Simulation summary

| Formula | Symmetry | Functional | Computed minimum vertical band gap [eV] |
|---|---|---|---|
| NaHS | P2_1/m, monoclinic | DD-RSH-CAM | 5.629 |